DFT results

compound  space group  case  method  remark  result
Fe4CoBe2Si  No. 140  -  r2SCAN with spin-orbit coupling in second variation  -  orbital moment of the most magnetic atom in r2SCAN 0.053 μB
Ac2HfN2S2  No. 139  -1.5% [001] uniaxial strain  HSE06  -  computed band gap 2.01 eV
Ba2Au6GaSi  No. 225  -  r2SCAN  -  wavelength (dip in reflectance) 520 nm; reflectance (dip in reflectance) 26 %
Mg2In2Te5  No. 164  -  r2SCAN+rVV10  without LO-TO splitting  top optical phonon 253 cm-1
SrZn2GeSi  I4mm  -  r2SCAN  -  bulk modulus 67 GPa
Bi7Nb3O18  P1  interstitial H  r2SCAN with HSE06 band edges  -  transition level above valence band (+1/-1) 2.75 eV; transition level below conduction band (+1/-1) 0.50 eV
P-31m BaSb2O6(10-11) on R-3c LaAlO3(11-20)  -  -  r2SCAN+rVV10  -  work of separation 1.38 J/m²; shortest distance across 1.85 Å; interface dipole 0.200 eV
PdPtB  No. 31  -  r2SCAN  -  absorption of a small sphere in water (400 to 700 nm) 15 μm²/μm³; absorption of a small sphere in water (700 to 1350 nm) 7.4 μm²/μm³
Ag2Mg3F8  C2/m  -  r2SCAN  -  highest polar longitudinal frequency 575 cm-1
SrSnGe  No. 194  -  r2SCAN  -  field gradient Vzz (Sn) -10.2 ×10²¹ V/m²; field gradient's asymmetry (Sn) 0.00; field gradient Vzz (Ge) -3.23 ×10²¹ V/m²; field gradient's asymmetry (Ge) 0.00; quadrupole coupling size (Ge) 15.3 MHz; highest NQR line (Ge) 2.55 MHz
Zr3Ti3NiAs2  No. 189  -  r2SCAN  -  bulk modulus 140 GPa
Ce6US12  No. 148  -  r2SCAN+rVV10  -  sizes of spin moments (with spin-orbit coupling, Ce) 0.81 μB; sizes of spin moments (with spin-orbit coupling, U) 1.17 μB; net spin moment (with spin-orbit coupling) 5.85 μB per formula unit
Ti3Ta2Nb7  No. 71  -  r2SCAN  -  width of hyperbolic range 0.00 eV; mean interband ε2 from 800 to 2500 nm 51
ErHgTl  P63mc  -  r2SCAN  -  energy of formation -0.40 eV/atom
C15H21NO2  No. 2  -  r2SCAN+rVV10  -  energy above hull 106 meV/atom; cohesive energy 4.70 eV/atom; density 1.32 g/cm³
NH4PbI3  No. 62  -  r2SCAN+rVV10  -  nearest neighbours (N–H) 1.03 Å; nearest neighbours (H–I) 2.73 Å; nearest neighbours (Pb–I) 3.11 Å
ZnAlPSe  No. 160  selenium monovacancy (VSe)  r2SCAN with HSE06 band edges  further charges may be stable  zero phonon line (electron capture at charge +2) 1.51 eV; relaxation energy (electron capture at charge +2) 0.61 eV; mean phonon energy (electron capture at charge +2) 15 meV; lower bound on the Huang Rhys factor (electron capture at charge +2) 40.7; classical barrier to nonradiative capture (electron capture at charge +2) 0.33 eV; emission peak if radiative (electron capture at charge +2) 0.90 eV
Mg2InPN4  No. 31  -  r2SCAN  -  static permittivity 9.2
FeCo7  No. 65  -  r2SCAN  -  states at the Fermi level per eV per atom of its element (Fe 3d) 0.43; states at the Fermi level per eV per atom of its element (Co 3d) 0.47
Ag5Cd3MnAlGe2Te6Se6  No. 1  -  r2SCAN+rVV10  the magnetic order is undecided  net moment 0.21 μB/atom
Tl3PS4  No. 62  (0 1 0)-oriented surface, outermost layer Tl, subsurface S, from the bulk band edges  r2SCAN+rVV10  -  surface electron affinity 2.89 eV
SrGeWO6  P312  -  r2SCAN  -  energy above hull 90 meV/atom; cohesive energy 5.85 eV/atom; density 6.05 g/cm³; formation energy with spin-orbit coupling -2.436 eV/atom
GdCrOSe2  No. 12  -  r2SCAN  -  bulk over shear modulus 1.82; longitudinal sound speed 4.94 km/s; transverse sound speed 2.78 km/s; mean sound speed 3.10 km/s; Debye temperature 352 K; minimum lattice thermal conductivity 0.85 W/(m K)
KCuTiSeS2  No. 11  -  r2SCAN  -  volume 21.4 Å³/atom
TaNb2Co9  -  (0001) surface slab, approximately 12 Å thick, indexed in the ordered unit cell, with Ir on the outermost Co sites  HSE06  -  computed band gap 0.00 eV
stannite CuZn2InS4  I-42m  -  r2SCAN  -  field gradient Vzz (Cu) -0.192 ×10²¹ V/m²; field gradient's asymmetry (Cu) 0.00; quadrupole coupling size (Cu) 1.02 MHz; highest NQR line (Cu) 0.510 MHz; field gradient Vzz (Zn) 0.52 ×10²¹ V/m²; field gradient's asymmetry (Zn) 0.00
Nb3In  Cmcm  -  r2SCAN  -  bulk modulus 157 GPa
HfS2Cl2  No. 12  -  HSE06  -  computed band gap 2.55 eV
SrCoNi2  No. 166  -  r2SCAN  -  interband ε2 (3 eV) 11; interband ε2 (5 eV) 4.1
Mn3GeN  No. 221  -  r2SCAN  -  electrons per atom (filled shells, Mn 3d) 5.5; band centre from the Fermi level (filled shells, Mn 3d) -3.22 eV; electrons per atom (filled shells, Ge 4s) 1.6; band centre from the Fermi level (filled shells, Ge 4s) -9.25 eV; electrons per atom (filled shells, Ge 4p) 3.5; band centre from the Fermi level (filled shells, Ge 4p) -3.59 eV
SrPdCuGe2  I-4m2  (100) surface, 6.5 Å film  r2SCAN  -  surface energy 1.05 J/m2
AgF  P63/mmc  +1.2% biaxial strain in the (0001) plane  PBEsol  without LO-TO splitting  top optical phonon 323 cm-1